r²SCAN gives K2Hf(PO4)2 (space group P-3) a ΔE(VB1–VB2) of 0.00 eV. Boltzmann equation in r2SCAN, with Cs's mass set to 300 predicts that Cs$_2$Pt$_3$Se$_4$ (space group Fmmm) (temperature: 300, mass of: Cs, mass: 300.0) has a share of κ$_{lat}$ due to interband phonon tunnelling at 300 K (r2SCAN, Boltzmann equation, mass substitution on one element) of 4.07 %, a four-phonon contribution to the total scattering rate of heat-carrying phonons at 300 K with one element's mass modified (BTE, r2SCAN) of 16.1 %, a mean free path above which phonons carry half of the heat at 300 K (Boltzmann transport equation, r²SCAN, altered mass for one element) of 12.0 nm, a κ$_{ph}$,a (300 K, r2SCAN BTE, modified mass for one atomic species) of 2.44 W/m·K, a κ$_L$ along b at 300 K (r2SCAN, phonon BTE, modified mass for one element) of 2.22 W/m·K and a κ$_L$ along c at 300 K (r2SCAN BTE, mass of one atomic species changed) of 0.26 W/m·K. r²SCAN gives CaSb$_2$O$_4$ (space group P2$_1$/m) a ρ of 4.81 g cm⁻³ and a cohesive energy of the solid of 4.67 eV atom⁻¹. r²SCAN predicts that K$_2$TlPu$_3$O$_{12}$ (space group R$\bar{3}$m) has an average electron effective mass of 2.50 m0. r2SCAN+rVV10 gives C12H14Cl2I4N2Pb (space group P21/c) a C$_{44}$ of 5.6 GPa, a C$_{55}$ of 8.0 GPa, a C$_{66}$ of 2.0 GPa, a C$_{15}$ of 3.6 GPa, a C$_{25}$ of -1.5 GPa and a C$_{35}$ of -2.1 GPa. r²SCAN predicts that Sc$_4$Rh$_2$PdAg (space group R$\bar{3}$m) has an optical absorption per unit volume of a small spherical particle in water between 400 and 700 nm of 25 μm²/μm³ and an optical absorption per unit volume of a small spherical particle in water between 700 and 1350 nm of 7.3 μm²/μm³. r²SCAN predicts that Cr-site Co in Cr$_2$GaC MAX phase (substituted fraction x = 1/16) (remark: doubtful: the cell isn't fully relaxed) has a ΔE$_{sub}$ of -1.0 eV. GGA-PBEsol gives Ba$_2$CdB$_2$O$_6$ (space group C2/m) (uniaxial strain ∥ [010]: +1%) a lowest zone-center optical phonon frequency (negative if imaginary) of 85.35 1/cm, a relative permittivity ε$_r$ (electronic contribution, averaged over directions) of 3.671 and an orientationally averaged refractive index in the long-wavelength limit of 1.916. r2SCAN+rVV10 predicts that La$_4$GaTe$_2$Se (space group P2/m) has a Se 4p projected DOS at the Fermi level (states/eV per Se atom) of 0.040. r2SCAN+rVV10 gives SiTe (space group P$\bar{3}$m1) an average Si Bader charge of 0.42 e and an average Te Bader charge of -0.42 e. r²SCAN predicts that InTaSe$_2$ (space group P$\bar{6}$m2) has a ρ of 8.28 g cm⁻³. r2SCAN+U predicts that Bi$_2$Cu$_3$O$_8$ (space group P2$_1$/c) has a Bi 6s projected DOS at the Fermi level (states/eV per Bi atom) of 0.33, a Bi 6p projected DOS at the Fermi level (states/eV per Bi atom) of 0.058, a Cu 3d projected DOS at the Fermi level (states/eV per Cu atom) of 0.19 and an O 2p projected DOS at the Fermi level (states/eV per O atom) of 0.36. r2SCAN+rVV10 gives Cd$_2$Br$_3$F (space group C2/m) a density of states effective mass of holes of 3.7 m0, a N$_v$ at 300 K of 1.8e+20 per cm³ and a ΔE(VB1–VB2) of 0.00 eV. r²SCAN predicts that Sr$_{14}$Al$_8$Bi$_3$ (space group R$\bar{3}$) has a volume per atom of 35 Å³/atom. r²SCAN gives Ba$_2$In$_2$O$_5$ (space group Pbca) a shear modulus of elasticity of 25 GPa and a modulus of elasticity in tension of 65 GPa. r²SCAN gives MgZr$_2$TiC (space group P4/mmm) a volume per atom of 18 Å³/atom. HISS gives DyCuPb (space group F$\bar{4}$3m) (remark: doubtful: the cells may be in different spin or electronic states, so their differences needn't come from the stated change) a density of states within about 0.4 eV of the Fermi energy of 1.357 states/eV per atom, a spin polarisation near the Fermi level of -92.70 % and a maximum local spin moment of 4.936 Bohr magnetons. MS0 predicts that ordered CsSbS$_{0.5}$Te$_{1.5}$ (space group P1) has a volume per atom of 46 Å³/atom. HSE predicts that a pair made of Sn-site Sb and a Sn-site vacancy in cassiterite (SnO$_2$) (remark: the host may rearrange around Sb_Sn–v_Sn(0); Sb_Sn–v_Sn can rearrange into a lower defect; v_Sn(0) can rearrange into a lower defect; the host may rearrange around v_Sn(0); v_Sn can rearrange into a lower defect) has a binding energy of the complex (energy released on pairing) for E$_F$ = E$_v$ + E$_g$/2 of 0.61 eV and a binding energy of the complex (energy released on pairing) for neutral defects of 2.04 eV. vdW-DF predicts that BaIr (space group R-3m) (at 8 GPa) has a density of states within about 0.2 eV of the Fermi energy of 0.633 states/eV per atom, an average Fermi velocity of 2.573 10⁵ m/s and a maximum local spin moment of 0.000 Bohr magnetons. r²SCAN gives Ge(001)/NiGe(001) heterointerface with Si atoms occupying Ge sites (at a coverage of 1.03 × 10¹⁴ atoms cm⁻²) (remark: the contact is strongly strained; an idealized interface; this method failed its lab check) an energy of segregation from the germanium interior to the interface of -0.41 eV, a segregation energy from bulk NiGe of -0.08 eV and a solute partitioning energy from germanium into NiGe of -0.33 eV. r²SCAN predicts that Ni$_5$PdZn$_6$ (space group Cmmm) has an optical absorption per unit volume of a small spherical particle in water between 400 and 700 nm of 24 μm²/μm³ and an optical absorption per unit volume of a small spherical particle in water between 700 and 1350 nm of 5.3 μm²/μm³. r²SCAN predicts that UMnAl$_2$ (space group Cmcm) has a saturation magnetization of 0.20 T and a spin polarisation at the Fermi level of 76 %. r2SCAN+rVV10 gives La$_6$AsTe$_3$S$_2$ (space group C2/m) a mean Bader atomic volume of lanthanum of 23.9 Å³, a mean Bader atomic volume of arsenic of 34.3 Å³, a mean Bader atomic volume of tellurium of 41.7 Å³ and a mean Bader atomic volume of sulfur of 29.1 Å³.